Within r2SCAN meta-GGA, tin niobium sulfide (SnNb6S8) (P-3) is found to have an ε′(633 nm) of 8.4 and an imaginary part of the dielectric function at 633 nm of 17.
the Pd-In-Ga compound Pd2InGa (P4/mmm) was studied in r2SCAN meta-GGA, where its ε′(633 nm) equals -3.4 and its imaginary part of the dielectric function at 633 nm equals 12.
Ti3CSe (Cmcm) was studied in r2SCAN meta-GGA, where its ε′(633 nm) equals -2.1 and its imaginary part of the dielectric function at 633 nm equals 18.
yttrium scandium hafnium phosphide (YScHf2P4) (P2/m) was studied in r2SCAN meta-GGA, where its ε′(633 nm) equals 5.0 and its imaginary part of the dielectric function at 633 nm equals 7.2.
the Ti-Mo-Zn compound Ti5Mo4Zn (P4/mmm) was studied in r2SCAN meta-GGA, where its ε′(633 nm) equals -0.29 and its imaginary part of the dielectric function at 633 nm equals 19.
Within r2SCAN+rVV10, strontium lanthanum copper antimonide (SrLaCu2Sb2) (P-3m1) is found to have an ε′(633 nm) of 10 and an imaginary part of the dielectric function at 633 nm of 17.
the Y-Hf-Pd compound YHf3Pd12 (P4/mmm) was studied in r2SCAN meta-GGA, where its ε′(633 nm) equals 34 and its imaginary part of the dielectric function at 633 nm equals 27.
Zr3NiPt2Zn3 (P-62m) was studied in r2SCAN meta-GGA, where its ε′(633 nm) equals -1.8 and its imaginary part of the dielectric function at 633 nm equals 28.
the La-Ni-Ag-Ga compound La2Ni3AgGa4 (P-4m2) was studied in r2SCAN meta-GGA, where its ε′(633 nm) equals -7.3 and its imaginary part of the dielectric function at 633 nm equals 15.
gold antimonide (AuSb2) (Pnnm) was studied in r2SCAN+rVV10, where its ε′(633 nm) equals -3.3 and its imaginary part of the dielectric function at 633 nm equals 34.
La4Sb3N2 (C2/m) was studied in r2SCAN+rVV10, where its ε′(633 nm) equals 8.4 and its imaginary part of the dielectric function at 633 nm equals 5.8.
CaCu2Zn4 (I4/mmm) was studied in r2SCAN meta-GGA, where its ε′(633 nm) equals -3.2 and its imaginary part of the dielectric function at 633 nm equals 11.
the Y-Zr compound Y3Zr4 (P63/m) was studied in r2SCAN meta-GGA, where its ε′(633 nm) equals -0.64 and its imaginary part of the dielectric function at 633 nm equals 24.
strontium palladium antimonide (Sr2Pd4Sb3) (Cmce) was studied in r2SCAN meta-GGA, where its ε′(633 nm) equals -2.6 and its imaginary part of the dielectric function at 633 nm equals 11.
Within r2SCAN meta-GGA, SrPd4Zn6 (P-6m2) is found to have an ε′(633 nm) of -17 and an imaginary part of the dielectric function at 633 nm of 7.0.
Within r2SCAN meta-GGA, Cs2KAg2F7 (I4/mmm) is found to have an ε′(633 nm) of -0.51 and an imaginary part of the dielectric function at 633 nm of 0.51.